When Ca2ZnNSb (P21/m) is calculated with r²SCAN, the unit cell volume (Z = 2) is 218.1 Å³.
We ran r2SCAN+rVV10 on Ca5Bi2As2 (Cmce) and found that its unit cell volume (Z = 4) is 1036 Å³.
When Mn$_{11}$Ta$_4$O$_{21}$ (P$\bar{3}$c1) is calculated with r2SCAN+U, the unit cell volume (Z = 2) is 849.6 Å³.
When AlGaN2 (P3m1) is calculated with GGA-PBEsol, the unit cell volume is 43.68 Å³ and the number of formula units Z is 1.
When DyNiSn (P$\bar{6}$2m) is calculated with r²SCAN, the unit cell volume (9 atoms) is 176.8 Å³.
We ran MACE-MPA-0 (machine-learned potential) on Ta$_5$Mn$_3$ (P4/mmm) and found that its unit cell volume (Z = 1) is 122.6 Å³.
When InGa3S6 (P1) is calculated with GGA-PBEsol, the unit cell volume is 221.6 Å³ and the number of formula units Z is 1.
We ran GGA-PBEsol on ZrSi3O8 (C2/m) and found that its unit cell volume is 216.5 Å³ and its number of formula units Z is 2.
When Sc$_4$GeS$_3$ (I4/mmm) is calculated with r²SCAN, the unit cell volume is 297.3 Å³ and the number of atoms in the cell is 16.
When W$_3$Ge$_2$ (P4/mmm) is calculated with r²SCAN, the unit cell volume is 1224 Å³ and the number of formula units Z is 16.
When PbCdS$_2$ (P3m1) is calculated with PET-MAD-S 1.6 (machine-learned potential), the unit cell volume is 119.5 Å³ and the number of atoms in the cell is 4.
We ran r2SCAN+rVV10 on Zn$_2$AuInSn$_2$Te$_8$ (P$\bar{4}$) and found that its unit cell volume (Z = 1) is 459.1 Å³.